According to PET-OMAD-S (machine-learned potential), RbAlSi (P6_3/mmc, hexagonal) has a cell volume (Z = 2) of 177.9 Å³. According to r2SCAN+rVV10, Ca5MnSe6 (C2/m) has a cell volume (Z = 2) of 594.5 Å³ and a volume per atom of 24.77 Å³. At the DFT-PBEsol level, Fe6GaMg (P4/mmm) shows a cell volume (8 atoms) of 96.60 Å³ and a volume per atom of 12.08 Å³. According to LAK, LaZrSi (P4/nmm, tetragonal) has a cell volume (Z = 2) of 157.1 Å³. At the r2SCAN+rVV10 level, KHg2AlS4 (I222, orthorhombic) shows a cell volume (Z = 2) of 402.7 Å³. At the DFT-PBEsol level, La6InSn3 (Pmm2, orthorhombic) shows a cell volume (Z = 1) of 309.3 Å³ and a volume per atom of 30.93 Å³. At the SevenNet-l3i5 (machine-learned potential) level, Ba2CaRuSe6 (I4/m, tetragonal) shows a cell volume (Z = 2) of 567.3 Å³. At the SevenNet-l3i5 (machine-learned potential) level, Mo4WRu3 (I4/mmm, tetragonal) shows a cell volume (Z = 2) of 246.7 Å³ and a volume per atom of 15.42 Å³. At the DFT (LDA) level, TiGeO4 (Cmmm, orthorhombic) shows a cell volume of 116.2 Å³ and a number of formula units Z of 2. According to DFT-PBEsol, TlAlPSb (P3m1, trigonal) has a cell volume (4 atoms) of 112.6 Å³ and a volume per atom of 28.14 Å³. At the DFT-PBEsol level, CuHfF6 (R-3, rhombohedral) shows a cell volume (hexagonal axes, 24 atoms) of 366.9 Å³. At the DFT (r2SCAN) level, LaY2Cu (P4mm, tetragonal) shows a cell volume of 115.3 Å³ and a number of formula units Z of 1. According to DFT (r2SCAN), Ag2Ga3 (C2/c, monoclinic) has a cell volume (20 atoms) of 368.2 Å³. According to SevenNet-0+D3(BJ) (machine-learned potential), YScCu2O2S2 (P4mm, tetragonal) has a cell volume of 112.3 Å³ and a number of atoms in the cell of 8. According to DFT (r2SCAN), MnNiRhSn (I-4m2) has a cell volume (8 atoms) of 116.7 Å³ and a volume per atom of 14.59 Å³. According to HSE06+D3, MgAl2SnO6 (P-3m1, trigonal) has a cell volume of 112.2 Å³, a number of atoms in the cell of 10 and a volume per atom of 11.22 Å³. At the DFT-PBE level, HfTa5C6 (P-3m1) shows a cell volume (12 atoms) of 136.8 Å³ and a volume per atom of 11.40 Å³. According to GFN1-xTB (tight binding), Al7P6Sb (R3m, rhombohedral) has a cell volume (hexagonal axes, 42 atoms) of 918.7 Å³ and a volume per atom of 21.87 Å³. At the rMS-RPBEl level, Sc4TeSe3 (Pm-3m) shows a cell volume of 177.4 Å³ and a number of formula units Z of 1. At the MACE-MPA-0 (machine-learned potential) level, MnFe (Cmmm, orthorhombic) shows a cell volume of 128.2 Å³, a number of atoms in the cell of 12 and a volume per atom of 10.68 Å³. According to B3LYP, GaAlN2 (P3m1, trigonal) has a cell volume of 44.40 Å³, a number of formula units Z of 1 and a volume per atom of 11.10 Å³. According to DFT (r2SCAN), CsF3 (Cmcm) has a cell volume (16 atoms) of 311.0 Å³. At the r2SCAN+SOC level, ZnCdHgSe3 (P3m1, trigonal) shows a cell volume of 161.0 Å³ and a number of atoms in the cell of 6. According to PBE+D2, YAlN2 (P4/mmm, tetragonal) has a cell volume of 48.80 Å³ and a number of formula units Z of 1.